Calculated properties

compound & symmetry & system & functional & remark & result \\
\hline
C6H15NO4 & No. 147 & - & r2SCAN+rVV10 & - & shear modulus 11.4 GPa; Young's modulus 28.2 GPa; Poisson ratio 0.24; density 1.47 g/cm³; hydrostatic bulk modulus 18.0 GPa; universal anisotropy index 0.29 \\
Ga3Pt2 & No. 164 & - & DFT (PBEsol) & without LO-TO splitting & highest zone-center phonon 222 cm⁻¹ \\
ScF3 & No. 191 & - & r2SCAN meta-GGA & - & vibrational free energy (50 K) 52 meV/atom; vibrational free energy (100 K) 49 meV/atom; vibrational free energy (200 K) 37 meV/atom; vibrational free energy (298 K) 15 meV/atom; vibrational free energy (600 K) -90 meV/atom; vibrational free energy (1000 K) -286 meV/atom \\
C18H14FNO3S & No. 2 & - & r2SCAN+rVV10 & - & distance to the next valence band 0.01 eV \\
LaNiGa & No. 62 & - & r2SCAN meta-GGA & - & field gradient Vzz (La) -7.65 ×10²¹ V/m²; field gradient's asymmetry (La) 0.92; quadrupole coupling size (La) 38.1 MHz; highest NQR line (La) 7.43 MHz; field gradient Vzz (Ni) 1.71 ×10²¹ V/m²; field gradient's asymmetry (Ni) 0.18 \\
Y2ScAgO & No. 123 & - & r2SCAN meta-GGA & - & shear modulus 52.3 GPa; Young's modulus 132 GPa; Poisson ratio 0.26; density 5.79 g/cm³; hydrostatic bulk modulus 90.2 GPa; universal anisotropy index 0.10 \\
Zr4Sb2AsP & No. 164 & - & r2SCAN meta-GGA & - & field gradient Vzz (Sb) -4.35 ×10²¹ V/m²; field gradient's asymmetry (Sb) 0.00; quadrupole coupling size (Sb) 57.1 MHz; highest NQR line (Sb) 17.1 MHz; field gradient Vzz (As) 1.64 ×10²¹ V/m²; field gradient's asymmetry (As) 0.00 \\
NiTiSiO5 & No. 12 & - & r2SCAN+U & - & largest atomic moment 1.70 μB; magnetisation 0.00 T; lead of parallel spins over the best other order -2 meV per magnetic atom \\
AlGeS & No. 166 & p-type carriers & HSE06 + spin-orbit coupling & - & Seebeck coefficient at 600 K (doping 1e+18 per cm³) 478 μV/K; Seebeck coefficient at 600 K (doping 1e+19 per cm³) 284 μV/K; Seebeck coefficient at 600 K (doping 1e+20 per cm³) 122 μV/K \\
Tl2MnVF6 & No. 225 & - & r2SCAN+U & - & calculated least direct gap 1.38 eV; calculated band gap with spin-orbit coupling 1.16 eV \\
glassy 85TiO2·15PbO & - & - & r2SCAN+rVV10 & a learned potential made the glass & electronic dielectric constant 5.47; static dielectric constant 33.2 \\
NH4Zn(HPO4)(H2PO4) & No. 14 & - & HSE06 hybrid DFT & - & calculated band gap 6.70 eV \\
Ca2ZrSnO6 & No. 25 & with the lattice vectors of Pb2ZrSnO6 & r2SCAN+rVV10 & - & electron effective mass 0.42 electron masses \\
Ca3GeSi2O9 & No. 2 & - & r2SCAN meta-GGA & - & energy above hull 10 meV/atom; cohesive energy 6.02 eV/atom; density 3.19 g/cm³ \\
MoPt2-type WPt2 & - & - & r2SCAN meta-GGA & - & shear modulus 149 GPa; Young's modulus 386 GPa \\
alpha-LiAlO2 & - & - & r2SCAN+rVV10 & - & bulk modulus 159 GPa \\
alpha-quartz SiO2 & No. 154 & H–H defect pair (H_i–H_i) & HSE06 hybrid DFT & H_i–H_i(+2) is lower with its parts further apart & transition level above valence band (+2/0) 2.70 eV; transition level below conduction band (+2/0) 5.08 eV \\
Mg2FeRuAs2 & No. 12 & - & r2SCAN meta-GGA & - & mean Bader basin volume (Mg) 6.2 Å³; mean Bader basin volume (Fe) 12.9 Å³; mean Bader basin volume (Ru) 19.1 Å³; mean Bader basin volume (As) 27.7 Å³ \\
Ti2SnN & No. 194 & - & r2SCAN meta-GGA & - & volume 14.5 Å³ per atom \\
LaScNi2Si2 & No. 164 & - & HSE06 hybrid DFT & - & calculated band gap 0.00 eV \\
melt-quenched amorphous Co63Fe13Cr5B19 & - & - & r2SCAN meta-GGA & a learned potential made the glass & harmonic heat capacity (100 K) 0.228 J/(g K); harmonic heat capacity (150 K) 0.323 J/(g K); harmonic heat capacity (200 K) 0.380 J/(g K); harmonic heat capacity (250 K) 0.416 J/(g K); harmonic heat capacity (300 K) 0.439 J/(g K); harmonic heat capacity (400 K) 0.466 J/(g K) \\
Mg3ZnY2Si4 & No. 69 & - & HSE12 & - & bulk modulus 79 GPa \\
olivine-type Er2ZnS4 & - & - & r2SCAN meta-GGA & - & rms displacement at 298 K (S, a) 0.096 Å; rms displacement at 298 K (S, b) 0.096 Å; rms displacement at 298 K (S, c) 0.093 Å \\
TlCaI3 & No. 63 & - & r2SCAN+rVV10 & - & hole mass (along a) 1.4 m_e; hole mass (along b) 1.5 m_e; hole mass (along c) 2.6 m_e \\
Y3Si5/ZnS(110) stack & - & - & r2SCAN meta-GGA & - & interface energy -0.31 J/m² \\
Mg8RuAg2 & No. 71 & - & r2SCAN meta-GGA & - & nearest neighbours (Mg–Ag) 2.79 Å; nearest neighbours (Mg–Ru) 2.79 Å; nearest neighbours (Mg–Mg) 2.84 Å \\
CaMgIn4S8 & R3m & - & r2SCAN meta-GGA & - & volume 23.6 Å³ per atom \\
Sc5Al3 & I4/mcm & - & r2SCAN meta-GGA & - & density of states within about 0.4 eV of the Fermi level 0.920 states/eV per atom \\
La3Ir2Cu4 & No. 12 & - & r2SCAN meta-GGA & - & elastic constant (C44) 19.8 GPa; elastic constant (C55) 27.6 GPa; elastic constant (C66) 21.0 GPa; elastic constant (C15) -8.8 GPa; elastic constant (C25) -21.1 GPa; elastic constant (C35) -10.0 GPa \\
InPS2Se2 & No. 1 & - & DFT (PBEsol) & - & bulk modulus 20 GPa \\
Pt2PoO4 & I41/a & - & HSE06 hybrid DFT & - & calculated band gap 0.62 eV \\
Ga2O3 & No. 60 & Cr substituting for Ga & r2SCAN with HSE06 band edges & - & transition level above valence band (+3/+2) 0.80 eV; transition level below conduction band (+3/+2) 3.50 eV; transition level above valence band (+2/+1) 1.28 eV; transition level below conduction band (+2/+1) 3.01 eV; transition level above valence band (+1/0) 1.90 eV; transition level below conduction band (+1/0) 2.39 eV \\